- BaNi2In3 in Cmcm, #63: DFT (r2SCAN) ε′(633 nm) 1.3, imaginary relative permittivity (2nk) at 633 nm 15
- SrNiPdGa in R3m, #160: DFT (r2SCAN) ε′(633 nm) -5.3, imaginary relative permittivity (2nk) at 633 nm 11
- CaRhAs in P-62m: DFT (r2SCAN) ε′(633 nm) 1.4, imaginary relative permittivity (2nk) at 633 nm 11
- BaInGa in P-6m2, #187: DFT (r2SCAN) ε′(633 nm) 2.0, imaginary relative permittivity (2nk) at 633 nm 6.1
- La2Mg3Pt2Al in Cm: DFT (r2SCAN) ε′(633 nm) -1.9, imaginary relative permittivity (2nk) at 633 nm 21
- YPd4Ag in F-43m, #216: DFT (r2SCAN) ε′(633 nm) -3.4, imaginary relative permittivity (2nk) at 633 nm 19
- SrAg2Al2 in I4/mmm, #139: DFT (r2SCAN) ε′(633 nm) -12, imaginary relative permittivity (2nk) at 633 nm 13
- La3Ni4Al4 in I-43m, #217: DFT (r2SCAN) ε′(633 nm) 0.03, imaginary relative permittivity (2nk) at 633 nm 21
- MgPd5Au6 in Cmmm, #65: DFT (r2SCAN) ε′(633 nm) -7.1, imaginary relative permittivity (2nk) at 633 nm 15
- Y2CoCdC in P4/mmm, #123: DFT (r2SCAN) ε′(633 nm) 3.3, imaginary relative permittivity (2nk) at 633 nm 15
- BaAlSn3 in I4mm, #107: DFT (r2SCAN) ε′(633 nm) 2.2, imaginary relative permittivity (2nk) at 633 nm 22
- Nb3Mo2Ru in P4/mmm, #123: DFT (r2SCAN) ε′(633 nm) -5.7, imaginary relative permittivity (2nk) at 633 nm 36
- Mg5Pt2Bi2 in Cmce, #64: DFT (r2SCAN) ε′(633 nm) -7.1, imaginary relative permittivity (2nk) at 633 nm 26
- PdZn2 in Cmcm, #63: DFT (r2SCAN) ε′(633 nm) -12, imaginary relative permittivity (2nk) at 633 nm 9.7
- MnCo2 in P-3m1, #164: DFT (r2SCAN) ε′(633 nm) -4.4, imaginary relative permittivity (2nk) at 633 nm 17
- La3Pt2Ga3 in Cmcm, #63: DFT (r2SCAN) ε′(633 nm) -7.4, imaginary relative permittivity (2nk) at 633 nm 13